Calculated properties

At the r2SCAN+U level, ordered W₀.₆Mo₀.₄F₃ (#166) shows a cell volume V (hexagonal axes) of 1051 Å³ and a number of atoms in the cell of 60.